Calculated properties

At the LDA level, ScInN2 [P3m1] shows a unit-cell volume of 112.9 Å³ and a number of atoms in the cell of 8.